Computed values

Within HSE06, Pd3PtGeSi3 in P4mm, #99 is found to have a volume of the unit cell of 117.2 Å³, a number of atoms in the cell of 8 and a volume per atom of 14.65 Å³.